## AgNbO(SeO3)2 (space group Cmcm), positive charge carriers (holes)
r²SCAN with spin–orbit coupling results
remark: The holes are so heavy that they may hop rather than move in bands, which the calculation assumes
Seebeck coefficient S at T = 300 K and doping concentration 1e+18 cm⁻³: 718 uV/K
Seebeck coefficient S at T = 300 K and doping concentration 1e+19 cm⁻³: 520 uV/K
Seebeck coefficient S at T = 300 K and doping concentration 1e+20 cm⁻³: 322 uV/K
Seebeck coefficient S at T = 300 K and doping concentration 1e+21 cm⁻³: 129 uV/K

## WMo2Te4Se2 (space group P3m1), positive charge carriers (holes)
r²SCAN with spin–orbit coupling results
remark: The undoped crystal's own electrons and holes change the coefficient by 10 μV/K or more up to 10¹⁹ per cm³ at 600 K and up to 10²⁰ at 900 K, and the second set's often at heavier doping and lower temperature too. Those values, of which some even have their sign reversed, hang on the gap, and on giving electrons and holes the same relaxation time. r2SCAN usually makes a gap too narrow. HSE06 gives these bands a gap of 0.71 eV
Seebeck coefficient S at T = 300 K and doping concentration 1e+18 cm⁻³: 538 uV/K
Seebeck coefficient S at T = 300 K and doping concentration 1e+19 cm⁻³: 340 uV/K
Seebeck coefficient S at T = 300 K and doping concentration 1e+20 cm⁻³: 147 uV/K
Seebeck coefficient S at T = 300 K and doping concentration 1e+21 cm⁻³: 52 uV/K

## BaSrTiO4 (space group I4mm), electrons
r²SCAN with spin–orbit coupling results
Seebeck coefficient S at T = 300 K and doping concentration 1e+18 cm⁻³: -545 uV/K
Seebeck coefficient S at T = 300 K and doping concentration 1e+19 cm⁻³: -347 uV/K
Seebeck coefficient S at T = 300 K and doping concentration 1e+20 cm⁻³: -151 uV/K
Seebeck coefficient S at T = 300 K and doping concentration 1e+21 cm⁻³: -21 uV/K

## CuScS2 (space group P3m1), positive charge carriers (holes)
r²SCAN with spin–orbit coupling results
remark: The undoped crystal's own electrons and holes change the coefficient by 10 μV/K or more up to 10¹⁸ per cm³ at 900 K, and the second set's often at heavier doping and lower temperature too. Those values hang on the gap, and on giving electrons and holes the same relaxation time. r2SCAN usually makes a gap too narrow. HSE06 gives these bands a gap of 1.89 eV
Seebeck coefficient S at T = 300 K and doping concentration 1e+18 cm⁻³: 546 uV/K
Seebeck coefficient S at T = 300 K and doping concentration 1e+19 cm⁻³: 352 uV/K
Seebeck coefficient S at T = 300 K and doping concentration 1e+20 cm⁻³: 182 uV/K
Seebeck coefficient S at T = 300 K and doping concentration 1e+21 cm⁻³: 65 uV/K

## Li5SbO5 (space group C2/m), electron carriers
r²SCAN with spin–orbit coupling results
Seebeck coefficient S at T = 300 K and doping concentration 1e+18 cm⁻³: -418 uV/K
Seebeck coefficient S at T = 300 K and doping concentration 1e+19 cm⁻³: -227 uV/K
Seebeck coefficient S at T = 300 K and doping concentration 1e+20 cm⁻³: -76 uV/K

## Ca2GeS4 (space group Pnma), electron carriers
HSE06 with spin–orbit coupling results
Seebeck coefficient S at T = 300 K and doping concentration 1e+18 cm⁻³: -572 uV/K
Seebeck coefficient S at T = 300 K and doping concentration 1e+19 cm⁻³: -375 uV/K
Seebeck coefficient S at T = 300 K and doping concentration 1e+20 cm⁻³: -184 uV/K
Seebeck coefficient S at T = 300 K and doping concentration 1e+21 cm⁻³: -44 uV/K

## CdO (space group P3m1), electron carriers
r²SCAN with spin–orbit coupling results
remark: The undoped crystal's own electrons and holes change the coefficient by 10 μV/K or more up to 10¹⁸ per cm³ at 300 K, up to 10¹⁸ at 600 K and up to 10¹⁹ at 900 K, and the second set's often at heavier doping and lower temperature too. Those values hang on the gap, and on giving electrons and holes the same relaxation time. r2SCAN usually makes a gap too narrow
Seebeck coefficient S at T = 300 K and doping concentration 1e+18 cm⁻³: -132 uV/K
Seebeck coefficient S at T = 300 K and doping concentration 1e+19 cm⁻³: -58 uV/K

## TaCoSi (space group Pnma), positive charge carriers (holes)
r²SCAN with spin–orbit coupling results
remark: The undoped crystal's own electrons and holes change the coefficient by 10 μV/K or more up to 10²¹ per cm³ at 300 K, up to 10²¹ at 600 K and up to 10²¹ at 900 K, and the second set's often at heavier doping and lower temperature too. Those values, of which some even have their sign reversed, hang on the overlap, and on giving electrons and holes the same relaxation time. HSE06 gives these bands no gap
Seebeck coefficient S at T = 300 K and doping concentration 1e+18 cm⁻³: 8 uV/K
Seebeck coefficient S at T = 300 K and doping concentration 1e+19 cm⁻³: 8 uV/K
Seebeck coefficient S at T = 300 K and doping concentration 1e+20 cm⁻³: 10 uV/K
Seebeck coefficient S at T = 300 K and doping concentration 1e+21 cm⁻³: 14 uV/K

## Cu2GeTe3 (space group Imm2), positive charge carriers (holes)
r²SCAN with spin–orbit coupling results
remark: The undoped crystal's own electrons and holes change the coefficient by 10 μV/K or more up to 10²¹ per cm³ at 300 K, up to 10²¹ at 600 K and up to 10²¹ at 900 K, and the second set's often at heavier doping and lower temperature too. Those values, of which some even have their sign reversed, hang on the overlap, and on giving electrons and holes the same relaxation time. r2SCAN can close a real gap
Seebeck coefficient S at T = 300 K and doping concentration 1e+18 cm⁻³: -1 uV/K
Seebeck coefficient S at T = 300 K and doping concentration 1e+19 cm⁻³: -1 uV/K
Seebeck coefficient S at T = 300 K and doping concentration 1e+20 cm⁻³: 2 uV/K
Seebeck coefficient S at T = 300 K and doping concentration 1e+21 cm⁻³: 20 uV/K

## CdZnSn2As4 (space group I-4), electron carriers
HSE06 with spin–orbit coupling results
Seebeck coefficient S at T = 300 K and doping concentration 1e+18 cm⁻³: -108 uV/K
Seebeck coefficient S at T = 300 K and doping concentration 1e+19 cm⁻³: -37 uV/K

## BaCu2P4 (space group Fddd), electrons
r²SCAN with spin–orbit coupling results
remark: The undoped crystal's own electrons and holes change the coefficient by 10 μV/K or more up to 10²¹ per cm³ at 300 K, up to 10²¹ at 600 K and up to 10²¹ at 900 K, and the second set's often at heavier doping and lower temperature too. Those values, of which some even have their sign reversed, hang on the overlap, and on giving electrons and holes the same relaxation time. r2SCAN can close a real gap. HSE06 gives these bands no gap
Seebeck coefficient S at T = 300 K and doping concentration 1e+18 cm⁻³: -1 uV/K
Seebeck coefficient S at T = 300 K and doping concentration 1e+19 cm⁻³: -2 uV/K
Seebeck coefficient S at T = 300 K and doping concentration 1e+20 cm⁻³: -4 uV/K
Seebeck coefficient S at T = 300 K and doping concentration 1e+21 cm⁻³: -14 uV/K

## alpha-Bi2O3 (space group P21/c), electron carriers
HSE06 with spin–orbit coupling results
Seebeck coefficient S at T = 300 K and doping concentration 1e+18 cm⁻³: -523 uV/K
Seebeck coefficient S at T = 300 K and doping concentration 1e+19 cm⁻³: -329 uV/K
Seebeck coefficient S at T = 300 K and doping concentration 1e+20 cm⁻³: -162 uV/K
Seebeck coefficient S at T = 300 K and doping concentration 1e+21 cm⁻³: -59 uV/K

## Bi4SiSe7 (space group P-3m1), electrons
r²SCAN with spin–orbit coupling results
remark: The undoped crystal's own electrons and holes change the coefficient by 10 μV/K or more up to 10¹⁸ per cm³ at 300 K, up to 10¹⁹ at 600 K and up to 10²⁰ at 900 K, and the second set's often at heavier doping and lower temperature too. Those values hang on the gap, and on giving electrons and holes the same relaxation time. r2SCAN usually makes a gap too narrow. HSE06 gives these bands a gap of 0.22 eV
Seebeck coefficient S at T = 300 K and doping concentration 1e+18 cm⁻³: -159 uV/K
Seebeck coefficient S at T = 300 K and doping concentration 1e+19 cm⁻³: -115 uV/K
Seebeck coefficient S at T = 300 K and doping concentration 1e+20 cm⁻³: -44 uV/K

## BaUSi2O8 (space group Cmcm), positive charge carriers (holes)
r²SCAN with spin–orbit coupling results
remark: The holes are so heavy that they may hop rather than move in bands, which the calculation assumes
Seebeck coefficient S at T = 300 K and doping concentration 1e+18 cm⁻³: 746 uV/K
Seebeck coefficient S at T = 300 K and doping concentration 1e+19 cm⁻³: 548 uV/K
Seebeck coefficient S at T = 300 K and doping concentration 1e+20 cm⁻³: 350 uV/K
Seebeck coefficient S at T = 300 K and doping concentration 1e+21 cm⁻³: 154 uV/K

## Ca5MgSe6 (space group C2/m), electron carriers
r²SCAN with spin–orbit coupling results
Seebeck coefficient S at T = 300 K and doping concentration 1e+18 cm⁻³: -498 uV/K
Seebeck coefficient S at T = 300 K and doping concentration 1e+19 cm⁻³: -302 uV/K
Seebeck coefficient S at T = 300 K and doping concentration 1e+20 cm⁻³: -127 uV/K
Seebeck coefficient S at T = 300 K and doping concentration 1e+21 cm⁻³: -29 uV/K

## MgSiO3 (space group Pbca), holes
r²SCAN with spin–orbit coupling results
remark: The holes are so heavy that they may hop rather than move in bands, which the calculation assumes
Seebeck coefficient S at T = 300 K and doping concentration 1e+18 cm⁻³: 727 uV/K
Seebeck coefficient S at T = 300 K and doping concentration 1e+19 cm⁻³: 529 uV/K
Seebeck coefficient S at T = 300 K and doping concentration 1e+20 cm⁻³: 331 uV/K
Seebeck coefficient S at T = 300 K and doping concentration 1e+21 cm⁻³: 135 uV/K

## LaTaO4 (space group Pbca), electron carriers
r²SCAN with spin–orbit coupling results
Seebeck coefficient S at T = 300 K and doping concentration 1e+18 cm⁻³: -549 uV/K
Seebeck coefficient S at T = 300 K and doping concentration 1e+19 cm⁻³: -351 uV/K
Seebeck coefficient S at T = 300 K and doping concentration 1e+20 cm⁻³: -154 uV/K
Seebeck coefficient S at T = 300 K and doping concentration 1e+21 cm⁻³: -22 uV/K

## Al5P3S3 (space group Pmm2), electron carriers
r²SCAN with spin–orbit coupling results
Seebeck coefficient S at T = 300 K and doping concentration 1e+18 cm⁻³: -446 uV/K
Seebeck coefficient S at T = 300 K and doping concentration 1e+19 cm⁻³: -255 uV/K
Seebeck coefficient S at T = 300 K and doping concentration 1e+20 cm⁻³: -106 uV/K
Seebeck coefficient S at T = 300 K and doping concentration 1e+21 cm⁻³: -30 uV/K

## Li2P2S6 (space group C2/m), positive charge carriers (holes)
r²SCAN with spin–orbit coupling results
Seebeck coefficient S at T = 300 K and doping concentration 1e+18 cm⁻³: 558 uV/K
Seebeck coefficient S at T = 300 K and doping concentration 1e+19 cm⁻³: 363 uV/K
Seebeck coefficient S at T = 300 K and doping concentration 1e+20 cm⁻³: 194 uV/K
Seebeck coefficient S at T = 300 K and doping concentration 1e+21 cm⁻³: 88 uV/K

## rutile PtO2 (space group P42/mnm), electron carriers
r²SCAN with spin–orbit coupling results
remark: The undoped crystal's own electrons and holes change the coefficient by 10 μV/K or more up to 10²¹ per cm³ at 300 K, up to 10²¹ at 600 K and up to 10²¹ at 900 K, and the second set's often at heavier doping and lower temperature too. Those values hang on the overlap, and on giving electrons and holes the same relaxation time. r2SCAN can close a real gap. HSE06 gives these bands a gap of 0.74 eV
Seebeck coefficient S at T = 300 K and doping concentration 1e+18 cm⁻³: -30 uV/K
Seebeck coefficient S at T = 300 K and doping concentration 1e+19 cm⁻³: -30 uV/K
Seebeck coefficient S at T = 300 K and doping concentration 1e+20 cm⁻³: -30 uV/K
Seebeck coefficient S at T = 300 K and doping concentration 1e+21 cm⁻³: -31 uV/K

## CsLuS2 (space group R-3m), holes
r²SCAN with spin–orbit coupling results
Seebeck coefficient S at T = 300 K and doping concentration 1e+18 cm⁻³: 522 uV/K
Seebeck coefficient S at T = 300 K and doping concentration 1e+19 cm⁻³: 329 uV/K
Seebeck coefficient S at T = 300 K and doping concentration 1e+20 cm⁻³: 164 uV/K
Seebeck coefficient S at T = 300 K and doping concentration 1e+21 cm⁻³: 60 uV/K

## SrZnBi2 (space group I4/mmm), electron carriers
r²SCAN with spin–orbit coupling results
remark: The undoped crystal's own electrons and holes change the coefficient by 10 μV/K or more up to 10²⁰ per cm³ at 300 K, up to 10²¹ at 600 K and up to 10²¹ at 900 K, and the second set's often at heavier doping and lower temperature too. Those values hang on the overlap, and on giving electrons and holes the same relaxation time. r2SCAN can close a real gap. HSE06 gives these bands no gap
Seebeck coefficient S at T = 300 K and doping concentration 1e+18 cm⁻³: -33 uV/K
Seebeck coefficient S at T = 300 K and doping concentration 1e+19 cm⁻³: -35 uV/K
Seebeck coefficient S at T = 300 K and doping concentration 1e+20 cm⁻³: -56 uV/K
Seebeck coefficient S at T = 300 K and doping concentration 1e+21 cm⁻³: -57 uV/K

## hexagonal YGaO3 (space group P63cm), positive charge carriers (holes)
r²SCAN with spin–orbit coupling results
Seebeck coefficient S at T = 300 K and doping concentration 1e+18 cm⁻³: 795 uV/K
Seebeck coefficient S at T = 300 K and doping concentration 1e+19 cm⁻³: 596 uV/K
Seebeck coefficient S at T = 300 K and doping concentration 1e+20 cm⁻³: 399 uV/K
Seebeck coefficient S at T = 300 K and doping concentration 1e+21 cm⁻³: 206 uV/K

## PdP2O6 (space group Pmna), positive charge carriers (holes)
r²SCAN with spin–orbit coupling results
remark: The holes are so heavy that they may hop rather than move in bands, which the calculation assumes
Seebeck coefficient S at T = 300 K and doping concentration 1e+18 cm⁻³: 782 uV/K
Seebeck coefficient S at T = 300 K and doping concentration 1e+19 cm⁻³: 583 uV/K
Seebeck coefficient S at T = 300 K and doping concentration 1e+20 cm⁻³: 385 uV/K
Seebeck coefficient S at T = 300 K and doping concentration 1e+21 cm⁻³: 187 uV/K

## BaAl(BO3)F2 (space group P-62c), positive charge carriers (holes)
HSE06 with spin–orbit coupling results
remark: The holes are so heavy that they may hop rather than move in bands, which the calculation assumes
Seebeck coefficient S at T = 300 K and doping concentration 1e+18 cm⁻³: 806 uV/K
Seebeck coefficient S at T = 300 K and doping concentration 1e+19 cm⁻³: 607 uV/K
Seebeck coefficient S at T = 300 K and doping concentration 1e+20 cm⁻³: 409 uV/K
Seebeck coefficient S at T = 300 K and doping concentration 1e+21 cm⁻³: 210 uV/K

## Li3As (space group P63/mmc), electron carriers
HSE06 with spin–orbit coupling results
Seebeck coefficient S at T = 300 K and doping concentration 1e+18 cm⁻³: -394 uV/K
Seebeck coefficient S at T = 300 K and doping concentration 1e+19 cm⁻³: -204 uV/K
Seebeck coefficient S at T = 300 K and doping concentration 1e+20 cm⁻³: -64 uV/K

## Ag2BiScSe4 (space group P2/m), positive charge carriers (holes)
r²SCAN with spin–orbit coupling results
remark: The undoped crystal's own electrons and holes change the coefficient by 10 μV/K or more up to 10¹⁸ per cm³ at 600 K and up to 10¹⁹ at 900 K, and the second set's often at heavier doping and lower temperature too. Those values hang on the gap, and on giving electrons and holes the same relaxation time. r2SCAN usually makes a gap too narrow. HSE06 gives these bands a gap of 0.70 eV
Seebeck coefficient S at T = 300 K and doping concentration 1e+18 cm⁻³: 331 uV/K
Seebeck coefficient S at T = 300 K and doping concentration 1e+19 cm⁻³: 156 uV/K
Seebeck coefficient S at T = 300 K and doping concentration 1e+20 cm⁻³: 70 uV/K
Seebeck coefficient S at T = 300 K and doping concentration 1e+21 cm⁻³: 43 uV/K

## As2Te2S (space group R-3m), holes
r²SCAN with spin–orbit coupling results
remark: The undoped crystal's own electrons and holes change the coefficient by 10 μV/K or more up to 10¹⁸ per cm³ at 600 K and up to 10¹⁹ at 900 K, and the second set's often at heavier doping and lower temperature too. Those values hang on the gap, and on giving electrons and holes the same relaxation time. r2SCAN usually makes a gap too narrow. HSE06 gives these bands a gap of 0.81 eV
Seebeck coefficient S at T = 300 K and doping concentration 1e+18 cm⁻³: 569 uV/K
Seebeck coefficient S at T = 300 K and doping concentration 1e+19 cm⁻³: 372 uV/K
Seebeck coefficient S at T = 300 K and doping concentration 1e+20 cm⁻³: 188 uV/K
Seebeck coefficient S at T = 300 K and doping concentration 1e+21 cm⁻³: 66 uV/K

## SrPtGe (space group P213), electron carriers
r²SCAN with spin–orbit coupling results
remark: The undoped crystal's own electrons and holes change the coefficient by 10 μV/K or more up to 10²¹ per cm³ at 300 K, up to 10²¹ at 600 K and up to 10²¹ at 900 K, and the second set's often at heavier doping and lower temperature too. Those values, of which some even have their sign reversed, hang on the overlap, and on giving electrons and holes the same relaxation time. HSE06 gives these bands no gap
Seebeck coefficient S at T = 300 K and doping concentration 1e+18 cm⁻³: 7 uV/K
Seebeck coefficient S at T = 300 K and doping concentration 1e+19 cm⁻³: 7 uV/K
Seebeck coefficient S at T = 300 K and doping concentration 1e+20 cm⁻³: 7 uV/K
Seebeck coefficient S at T = 300 K and doping concentration 1e+21 cm⁻³: 6 uV/K

## Cu2MgGeTe4 (space group I-42m), electron carriers
HSE06 with spin–orbit coupling results
Seebeck coefficient S at T = 300 K and doping concentration 1e+18 cm⁻³: -414 uV/K
Seebeck coefficient S at T = 300 K and doping concentration 1e+19 cm⁻³: -223 uV/K
Seebeck coefficient S at T = 300 K and doping concentration 1e+20 cm⁻³: -79 uV/K
Seebeck coefficient S at T = 300 K and doping concentration 1e+21 cm⁻³: -33 uV/K

## CuSnSeF (space group P4/nmm), electron carriers
HSE06 with spin–orbit coupling results
Seebeck coefficient S at T = 300 K and doping concentration 1e+18 cm⁻³: -475 uV/K
Seebeck coefficient S at T = 300 K and doping concentration 1e+19 cm⁻³: -280 uV/K
Seebeck coefficient S at T = 300 K and doping concentration 1e+20 cm⁻³: -116 uV/K
Seebeck coefficient S at T = 300 K and doping concentration 1e+21 cm⁻³: -41 uV/K

## Mg2SiO4 (space group P-3m1), electrons
r²SCAN with spin–orbit coupling results
Seebeck coefficient S at T = 300 K and doping concentration 1e+18 cm⁻³: -383 uV/K
Seebeck coefficient S at T = 300 K and doping concentration 1e+19 cm⁻³: -194 uV/K
Seebeck coefficient S at T = 300 K and doping concentration 1e+20 cm⁻³: -59 uV/K